Calculated properties

crystal  symmetry  system  theory  remark  result
Pb4LuSb3O13  R3m  -  r²SCAN shifted to the HSE06 gap  -  ordinary index n$_o$ at 589 nm (E ⊥ c) 2.26; n$_c$(589 nm) 2.28
Ta$_5$VPt$_2$  No. 115  -  DFT-r2SCAN  -  μ_V 1.16 Bohr magnetons
Tl$_2$UO$_2$S$_2$  No. 12  -  r²SCAN+rVV10 shifted to the HSE06 gap  -  n (λ = 589 nm, E at 56° to c) 2.60; index of refraction at 26° to the a-axis for a wavelength of 589 nm 2.82; b-axis refractive index at 589 nm 2.94
KAl$_2$NbO$_6$  No. 146  -  DFT (LDA)  doubtful  m$_h$* (harmonic average over directions) 3.556 m_0
Ni$_4$SnAs$_3$  No. 44  -  DFT-r2SCAN  -  average Bader volume of Ni 11.6 Å3; average Bader volume of Sn 18.3 Å3; average Bader volume of As 17.7 Å3
K2Ag4S3  C2/m  electrons  HSE06 + spin-orbit coupling  -  highest power factor normalised by the relaxation time at 300 K 2.3 ×10¹⁰ W/(m K² s); highest power factor normalised by the relaxation time at 600 K 5.9 ×10¹⁰ W/(m K² s); highest power factor normalised by the relaxation time at 900 K 9.2 ×10¹⁰ W/(m K² s)
TiNbZn$_2$  No. 123  -  DFT-r2SCAN  -  Nb NQCC (absolute value) 31.9 MHz; highest pure quadrupole resonance frequency of niobium 5.31 MHz; electric field gradient V$_{zz}$ at Zn -4.26 ×10²¹ V/m²; zinc electric field gradient (EFG) asymmetry parameter 0.66; Zn NQCC (absolute value) 12.6 MHz; highest pure quadrupole resonance frequency of zinc 3.51 MHz
RbNa$_5$P$_2$  No. 71  -  r²SCAN+rVV10  -  distance to the convex hull 43 meV per atom; atomization energy per atom 2.10 eV per atom; density 1.84 g/cm3
amorphous Si-B-O (cation ratio Si:B = 64:36)  -  -  r²SCAN+rVV10  a learned potential made the glass  isochoric specific heat capacity from harmonic phonons at 100 K 0.287 J/(g K); isochoric specific heat capacity from harmonic phonons at 150 K 0.436 J/(g K); isochoric specific heat capacity from harmonic phonons at 200 K 0.565 J/(g K); isochoric specific heat capacity from harmonic phonons at 250 K 0.677 J/(g K); isochoric specific heat capacity from harmonic phonons at 300 K 0.774 J/(g K); isochoric specific heat capacity from harmonic phonons at 400 K 0.928 J/(g K)
B-Ta2O5  C2/c  F on O's site, site 8f at 0.11 0.45 0.97  DD-RSH-CAM  further charges may be stable  (+/0) CTL above the VBM 5.00 eV; (+/0) CTL below the CBM 0.70 eV
Ir7In  Fm-3m  -  DFT-HSE06  -  ΔE$_f$ -0.01 eV per atom
zinc-blende gallium antimonide  No. 216  excess electron self-trapped as a small polaron  r²SCAN+rVV10  no self-trapped carrier was found  E$_{ST}$ 0.00 eV